Simulation summary

With r2SCAN+U, we obtain for the thallium strontium uranium chloride TlSrUCl6 (space group P-31c) a Tl-site V_zz of 1.78 ×10²¹ V/m², an EFG asymmetry parameter η at the Tl site of 0.00, a Sr-site V_zz of 2.05 ×10²¹ V/m², an EFG asymmetry parameter η at the Sr site of 0.00, a size of the Sr NMR quadrupolar coupling C_Q of 15.1 MHz and a highest pure quadrupole resonance frequency of strontium of 2.52 MHz.

With r²SCAN, we obtain for HfTi4Fe5 intermetallic (space group P4/mmm) a Hf-site V_zz of -3.03 ×10²¹ V/m², an EFG asymmetry parameter η at the Hf site of 0.00, a size of the Hf NMR quadrupolar coupling C_Q of 247 MHz and a highest pure quadrupole resonance frequency of hafnium of 52.8 MHz.

Calculations on the thallium scandium tin bromide TlScSn2Br8 (space group P-1) with r2SCAN+rVV10 yield a Sn-site V_zz of -11.6 ×10²¹ V/m² and an EFG asymmetry parameter η at the Sn site of 0.47.

With r²SCAN, we obtain for La2Pd2RhSn3Y (space group Amm2) a Rh-site V_zz of 2.94 ×10²¹ V/m², an EFG asymmetry parameter η at the Rh site of 0.51, a Pd-site V_zz of 18.3 ×10²¹ V/m², an EFG asymmetry parameter η at the Pd site of 0.01, a size of the Pd NMR quadrupolar coupling C_Q of 293 MHz and a highest pure quadrupole resonance frequency of palladium of 87.8 MHz.

Calculations on L12 erbium trialuminide with r²SCAN yield an Er-site V_zz of 0.00 ×10²¹ V/m², an Al-site V_zz of 2.10 ×10²¹ V/m², an EFG asymmetry parameter η at the Al site of 0.00, a size of the Al NMR quadrupolar coupling C_Q of 7.44 MHz and a highest pure quadrupole resonance frequency of aluminum of 2.23 MHz.

With r²SCAN, we obtain for BaYRh4 intermetallic (space group F-43m) a Ba-site V_zz of 0.00 ×10²¹ V/m², an Y-site V_zz of 0.00 ×10²¹ V/m², a Rh-site V_zz of -5.41 ×10²¹ V/m² and an EFG asymmetry parameter η at the Rh site of 0.00.

With r²SCAN, we obtain for the plutonium ruthenium boride PuRuB4 (space group Pbam) a Ru-site V_zz of 3.42 ×10²¹ V/m², an EFG asymmetry parameter η at the Ru site of 0.81, a size of the Ru NMR quadrupolar coupling C_Q of 38.0 MHz and a highest pure quadrupole resonance frequency of ruthenium of 10.4 MHz.

Calculations on the barium magnesium iridium oxide Ba3MgIrO6 (space group R-3c) with r²SCAN yield a Ba-site V_zz of 12.0 ×10²¹ V/m², an EFG asymmetry parameter η at the Ba site of 0.20, a size of the Ba NMR quadrupolar coupling C_Q of 68.7 MHz, a highest pure quadrupole resonance frequency of barium of 34.5 MHz, a Mg-site V_zz of -1.72 ×10²¹ V/m² and an EFG asymmetry parameter η at the Mg site of 0.11.